Computed values

KAg2PS4 (I-42m, No. 121), gap: HSE06, wavelength: 589, thickness: 500
functional: r2SCAN
calculated Kane energy parameter of the lowest vertical band-to-band transition: 0.00 eV

antifluorite K2O, gap: G0W0, wavelength: 589, thickness: 500
functional: r2SCAN
calculated Kane energy parameter of the lowest vertical band-to-band transition: 3.36 eV

SrAg2GeS4 (I-42m, No. 121)
functional: r2SCAN
calculated Kane energy parameter of the lowest vertical band-to-band transition: 0.00 eV
calculated energy of the absorption threshold above the fundamental gap: 1.55 eV

(NH4)3Si4H8Cl3 (P2, No. 3), gap: HSE06, wavelength: 589, thickness: 500
functional: r2SCAN+rVV10
calculated Kane energy parameter of the lowest vertical band-to-band transition: 0.00 eV

K2TeI4 (P4/mmm)
functional: r2SCAN
calculated Kane energy parameter of the lowest vertical band-to-band transition: 0.00 eV

TiS2 (R-3m, No. 166)
functional: r2SCAN+rVV10
calculated Kane energy parameter of the lowest vertical band-to-band transition: 2.04 eV
calculated energy of the absorption threshold above the fundamental gap: 0.44 eV

K2CdGe2F12 (P-4, No. 81), gap: G0W0, wavelength: 193, thickness: 500
functional: r2SCAN
calculated Kane energy parameter of the lowest vertical band-to-band transition: 0.00 eV

Ba2P2Se6 (P21/c, No. 14)
functional: r2SCAN
calculated Kane energy parameter of the lowest vertical band-to-band transition: 0.26 eV

Ca5AsCl7 (R-3m, No. 166)
functional: r2SCAN
calculated Kane energy parameter of the lowest vertical band-to-band transition: 1.47 eV

NbOBr2 (C2, No. 5)
functional: r2SCAN+rVV10
calculated Kane energy parameter of the lowest vertical band-to-band transition: 0.00 eV

Cs2KAuF6 (P4/mmm, No. 123), gap: HSE06, wavelength: 589, thickness: 500
functional: r2SCAN+rVV10
calculated Kane energy parameter of the lowest vertical band-to-band transition: 0.00 eV

AgHfF5 (I-4), gap: HSE06, wavelength: 589, thickness: 500
functional: PBEsol
calculated Kane energy parameter of the lowest vertical band-to-band transition: 0.01 eV

SrInCl3 (Cmc21, No. 36)
functional: r2SCAN+rVV10
calculated Kane energy parameter of the lowest vertical band-to-band transition: 0.02 eV

Cs2InAlF6 (Fm-3m, No. 225), gap: HSE06, wavelength: 193, thickness: 500
functional: r2SCAN
calculated Kane energy parameter of the lowest vertical band-to-band transition: 2.12 eV

SrNbO2N (Ima2)
functional: r2SCAN
calculated Kane energy parameter of the lowest vertical band-to-band transition: 0.00 eV
calculated energy of the absorption threshold above the fundamental gap: 0.45 eV

Ga3AlSe4 (P3m1)
functional: r2SCAN
calculated Kane energy parameter of the lowest vertical band-to-band transition: 2.81 eV
calculated energy of the absorption threshold above the fundamental gap: 0.75 eV

NiSc6Cl10 (P-1, No. 2)
functional: r2SCAN+rVV10
calculated Kane energy parameter of the lowest vertical band-to-band transition: 0.13 eV

PbZrS3 (Pnma, No. 62), gap: HSE06, wavelength: 589, thickness: 500
functional: r2SCAN
calculated Kane energy parameter of the lowest vertical band-to-band transition: 0.05 eV

Li3As (P63/mmc, No. 194)
functional: r2SCAN
calculated Kane energy parameter of the lowest vertical band-to-band transition: 4.38 eV
calculated energy of the absorption threshold above the fundamental gap: 1.43 eV

antifluorite Rb2O
functional: r2SCAN
calculated Kane energy parameter of the lowest vertical band-to-band transition: 3.09 eV

WSi2As2P2 (R3m)
functional: r2SCAN+rVV10
calculated Kane energy parameter of the lowest vertical band-to-band transition: 1.59 eV

Ca2IrH5 (I4mm)
functional: r2SCAN
calculated Kane energy parameter of the lowest vertical band-to-band transition: 0.77 eV
calculated energy of the absorption threshold above the fundamental gap: 0.02 eV

Li3BN2 (P42/mnm, No. 136)
functional: r2SCAN+rVV10
calculated Kane energy parameter of the lowest vertical band-to-band transition: 1.51 eV

triclinic CaGe2O5, gap: G0W0, wavelength: 589, thickness: 500
functional: r2SCAN
calculated Kane energy parameter of the lowest vertical band-to-band transition: 0.00 eV